PBEsol+U run on Ruddlesden-Popper distrontium titanate, +1.5% biaxial strain in the (110) plane, other dimensions held finished: calculated smallest direct gap = 2.623 eV